Crystal	Symmetry	Functional	Result
cubic ZnAgPd2	Fm-3m	HSE06 hybrid DFT	volume of the conventional unit cell (16 atoms) 244.2 Å³
tetragonal Li4Rb4SeSTe2	I4mm	r2SCAN meta-GGA	volume of the unit cell 692.4 Å³; number of atoms in the cell 24; volume per atom 28.85 Å³
Pb2ZnS2Se	P3m1	DFT (PBEsol)	cell volume (Z = 1) 137.6 Å³
cubic Ru4EuP12	Im-3	r2SCAN meta-GGA	unit cell volume 525.3 Å³; number of formula units Z 2; volume per atom 15.45 Å³
tetragonal SnCo2LuGe	I4mm	PET-OMat-S (machine-learned potential)	volume of the unit cell (10 atoms) 173.1 Å³
Nb3Ni12Rh8B6	Fm-3m	r2SCAN meta-GGA	volume of the unit cell 1293 Å³; number of formula units Z 4
CsCl-type RhMn	-	DFT (PBEsol)	volume of the unit cell (Z = 1) 26.58 Å³; volume per atom 13.29 Å³
face-centered cubic Ac	-	r2SCAN+D3(BJ)-ATM	conventional cell volume (4 atoms) 172.6 Å³; volume per atom 43.14 Å³
monoclinic Th3O2Te3Cl2	P2_1/m	r2SCAN+rVV10	unit cell volume (Z = 2) 493.2 Å³
hexagonal InZr4MgC2	P-6m2	HSE06 hybrid DFT	volume of the unit cell (Z = 1) 149.1 Å³
tetragonal Pd2Pt2Ba2As3	I-4m2	r2SCAN+D3(BJ)-ATM	volume of the conventional unit cell 393.4 Å³; number of formula units Z 2; volume per atom 21.86 Å³
trigonal AlInN2	P3m1	DFT (PBE)	unit cell volume (4 atoms) 52.91 Å³
rhombohedral GaMg4Sb	R-3m	PET-MAD-S 1.6 (machine-learned potential)	unit cell volume (hexagonal axes, 18 atoms) 432.1 Å³
tetragonal IrRuBaAs2	I-4m2	r2SCAN+SOC	unit cell volume 215.7 Å³; number of atoms in the cell 10; volume per atom 21.57 Å³
trigonal SnCd2Ge2Te3Se2	P3m1	r2SCAN meta-GGA	volume of the unit cell (Z = 1) 296.7 Å³
tetragonal InAlK2Te4	I-42m	PET-OMAD-S (machine-learned potential)	unit cell volume (16 atoms) 515.2 Å³; volume per atom 32.20 Å³
Ti2MoAlC2	P63mc	rev-vdW-DF2	cell volume V (Z = 2) 147.8 Å³
tetragonal Zn2PtSc	P4/mmm	r2SCAN meta-GGA	cell volume V 64.04 Å³; number of formula units Z 1
monoclinic NiMg2N2	C2/m	SevenNet-l3i5 (machine-learned potential)	volume of the unit cell 246.0 Å³; number of formula units Z 4; volume per atom 12.30 Å³
CuMnHfS4	Imma	r2SCAN meta-GGA	volume of the conventional unit cell 533.7 Å³; number of formula units Z 4
monoclinic MoAg2I4O14	C2/c	vdW-DF2	volume of the unit cell 1377 Å³; number of atoms in the cell 84; volume per atom 16.39 Å³
tetragonal Al2SrTe4	I422	r2SCAN+rVV10	unit cell volume 462.0 Å³; number of formula units Z 2
hexagonal SnTi3	-	PET-OMat-S (machine-learned potential)	unit cell volume 144.3 Å³; number of formula units Z 2
tetragonal Nb2TiCN2	I4/mmm	MACE-MPA-0 (machine-learned potential)	cell volume (Z = 2) 127.9 Å³